| Formula | Symmetry | measured | Theory | Remark | Result |
|---|---|---|---|---|---|
| melt-quenched amorphous arsenic-tellurium-selenium (10 at.% As, 78 at.% Te and 12 at.% Se) | - | - | r2SCAN+rVV10 | a learned potential made the glass | volumetric mass density 5.531 g/cm³; tensile modulus 19.314 GPa; mean coordination number (MCN) 2.293; mean bond distance 2.750 Å; ΔE$_f$ 0.107 eV atom⁻¹ |
| CsNiO2 | P622 | - | r2SCAN+U | - | ρ$_{calc}$ 4.69 g/cm³; energy above the convex hull of competing phases 103 meV/atom |
| melt-quenched amorphous cobalt-boron-phosphorus (57 at.% Co, 32 at.% B and 11 at.% P) | - | - | DFT (r2SCAN) | a learned potential made the glass | density d 7.42 g/cm³ |
| melt-quenched amorphous indium-germanium-tellurium (12 at.% In, 17 at.% Ge and 71 at.% Te) | - | - | r2SCAN+rVV10 | a learned potential made the glass | density d 5.60 g/cm³ |
| CaYF5 | C2/c | - | DFT (r2SCAN) | - | ρ$_{calc}$ 4.21 g/cm³ |
| CdSc$_2$S$_4$ thiospinel | - | - | r2SCAN+rVV10 | - | ρ$_{calc}$ 3.55 g/cm³; energy above the convex hull of competing phases -22 meV/atom; cohesive energy 4.98 eV atom⁻¹ |
| Cu$_2$MgGeO$_4$ | No. 10 | - | DFT-PBEsol | - | ρ$_{calc}$ 5.49 g/cm³; energy above the convex hull of competing phases 24 meV/atom |
| Li3Ag2AuSc2Ga4O12 | C2/m | - | DFT (r2SCAN) | - | ρ$_{calc}$ 6.32 g/cm³; cohesive energy 4.92 eV atom⁻¹ |
| D8m W$_5$Si$_3$ | - | density 14.56 g/cm³ (W5Si3-type, D8m, X-ray) | DFT (LDA) | - | ρ$_{calc}$ 14.94 g/cm³; energy above the convex hull of competing phases 26 meV/atom; electronic DOS g(E$_F$) 0.50 per eV per atom |
| In$_2$VTe$_4$ | No. 164 | - | r2SCAN+rVV10 | - | ρ$_{calc}$ 5.69 g/cm³; energy above the convex hull of competing phases -5 meV/atom; cohesive energy 3.38 eV atom⁻¹ |
| Mn$_2$WSi | No. 225 | - | DFT (r2SCAN) | - | ρ$_{calc}$ 11.25 g/cm³; energy above the convex hull of competing phases 127 meV/atom; cohesive energy 4.91 eV atom⁻¹; electronic DOS g(E$_F$) 0.25 per eV per atom |
| Ga$_4$P$_2$AsSb | No. 115 | - | DFT (r2SCAN) | - | ρ$_{calc}$ 4.883 g/cm³; nearest-neighbor distance averaged over all atoms 2.430 Å; unit-cell edge length a 4.013 Å; c 11.35 Å; average distance from the Ga site to its 4 nearest neighbors 2.460 Å |